Calculated properties

ordered PbGe0.25Sn0.75 in No. 35, uniaxially strained by +3.6% along [001] by DFT (r2SCAN) -> longest Pb–X distance (X = first-shell neighbor) 2.996 Å, mean transverse strain ε_trans -1.260 %